Simulation summary

r²SCAN+rVV10 run on germanium(IV) sulfide (GeS2) (Pmc2_1) finished: magnetic moment = 0.00 μB/formula unit
LDA run on B20 iron monogermanide (P2_13) finished: magnetic moment = 0.00 μB per formula unit
rVV10 run on RuI3 (P-31m) (remark: another spin order may be lower) finished: total spin moment per formula unit = 0.80 μB
r²SCANh run on double perovskite barium indium tantalate finished: total magnetic moment = 0.00 μB per formula unit
r²SCAN+rVV10 run on manganese ruthenium phosphide MnRuP4 (P2/m) (remark: another spin order may be lower) finished: net magnetic moment = 1.00 μB/formula unit
r²SCAN run on TiZn7 (Fm-3m) finished: total magnetic moment = 0.00 μB/formula unit
r²SCAN+rVV10 run on gold(V) fluoride (AuF5) (C2/c) finished: total magnetic moment per formula unit = 0.50 μB
HSE06 run on scandium zinc carbide Sc2ZnC2 (I4/mmm) finished: M_tot = 0.00 μB per formula unit
HSE06 run on BaSnGeSbAs (P4_2) finished: total magnetic moment = 0.00 μB/formula unit
r²SCAN+rVV10 run on BaInSbF (P4/nmm) finished: net magnetic moment = 0.00 μB per formula unit
revPBE run on B2 YIr (Pm-3m) finished: net magnetic moment = 0.00 μB/formula unit
rev-vdW-DF2 run on TiMoS2Te2 (P-6m2) finished: magnetic moment = 0.21 μB per formula unit
r²SCAN run on intermetallic Sc6CoIr3Sn2 (I4mm) (remark: another spin order may be lower) finished: total magnetic moment = 0.69 μB/formula unit
HSE06+D3(BJ) run on NbReSSe3 (P3m1) (remark: doubtful: the cells may be in different spin or electronic states, so their differences needn't come from the stated change) finished: magnetic moment = 0.03 μB per formula unit
r²SCAN run on magnesium cadmium manganese telluride MgCdMn2Te4 (R3m) (remark: not the ground state) finished: magnetic moment per formula unit = 10.0 μB
r²SCAN run on Pd4Pt4Bi (I4/mmm) finished: magnetic moment = 0.00 μB per formula unit